Computed values

formula	space group	system	theory	result
tetragonal Mo5Nb4Ti	#123	(110) slab, thickness t = 6.8 Å	r²SCAN+rVV10+SOC	electron work function 4.73 eV
monoclinic Sn14RhMg8BiO40	#6	-	HSE06 hybrid DFT	calculated band gap E_g 1.48 eV
triclinic C12H4N2Se2	#2	-	r²SCAN+D3(BJ)	unit cell dimension a 3.883 Å; b 7.891 Å; c lattice constant 16.99 Å; density 2.174 g/cm^3; mean nearest-neighbour (NN) spacing 1.263 Å
rhombohedral lead metastannate	#148	-	HSE06+D3	magnetization M 0.00 μB per atom
orthorhombic cesium triiodide	#62	-	r²SCAN and r²SCAN+rVV10	highest LO frequency of the IR-active modes 163 cm⁻¹
Mg2NiAu	P4/mmm	-	r2SCAN meta-GGA	hyperbolic spectral bandwidth Δ(ħω) 0.00 eV; average imaginary part of the interband relative permittivity (800–2500 nm) 35
orthorhombic TiRb3F8	#63	-	r2SCAN meta-GGA	depth of the opposite-spin VBM below the overall VBM 0.41 eV; energy of the other spin channel's band edge above the conduction band minimum 2.50 eV
tetragonal In2Cu2Pd2TiHf	#115	-	r2SCAN meta-GGA	bulk modulus K 147 GPa